Simulation summary

At the DFT (r2SCAN) level, ordered Ba0.75Sr0.1875Ca0.0625 in P4/mmm, No. 123 shows a calcium site moment of 0.04 μ_B.
According to r²SCAN+U, SrMnO2Cl in Cmcm, No. 63 has a hull distance of 0.0 meV/atom and a density of 3.79 g/cm3.
At the DFT (r2SCAN) level, HfNiZn2 in Cmcm, No. 63 shows a real part of the relative permittivity at 633 nm of -4.6 and an ε2 at 633 nm of 14.
At the DFT (r2SCAN) level, Hf2Pd2InSb in I-42d, No. 122 (remark: signs depend on the cell's orientation) shows a piezoelectric strain coefficient d14 of -1.7 pC/N and a piezoelectric strain coefficient d36 of -1.5 pC/N.
At the r²SCAN+rVV10 level, La4PtTe2S in P2/m shows an unscreened plasma energy of the conduction electrons of 2.35 eV, a lowest bare plasma energy over all polarisations of 1.70 eV, a ħω of the lowest plasmon of 11.17 eV, an absorptance averaged over the solar spectrum in the opaque limit of 62 %, a visible light transmittance of a 10 nm film of 69 % and a bandwidth of hyperbolic dispersion of 0.00 eV.
According to r²SCAN+U, Ni2(SeO3)Cl2 in Pnma, No. 62 has a volume of 15.0 Å³ per atom.
At the PBEsol + spin-orbit coupling level, Sr2MgAu4Al3 in P-4m2, No. 115 shows a bulk resistivity at room temperature of 42.0 uOhm cm.
According to DFT (PBEsol), HfPdPb in F-43m, No. 216 (remark: doubtful) has a static k value of 26.1.
At the DFT (r2SCAN) level, Zn2MoO4(TeO3) in P2_1, No. 4 shows an electron effective mass m* parallel to the reciprocal axis a* of 2.4 m_e, an effective mass of electrons along the crystallographic c axis of 4.1 m_e and an effective electron mass in the b direction of 4.2 m_e.
According to HSE12, Pd9Cd2In in P-3m1, No. 164 has a volume of 16.0 Å³ per atom.
According to DFT (r2SCAN), Ca2FeIr3Ge4 in P-4m2, No. 115 has a maximum ρλ over the transport axes of 75.7 ×10⁻¹⁶ Ω m².
At the r²SCAN+rVV10 shifted to the HSE06 gap level, Ca4Sb2S in I4/mmm, No. 139 shows a refractive index for 589 nm light polarised normal to the c axis of 3.76 and a refractive index along the c axis at 589 nm of 3.18.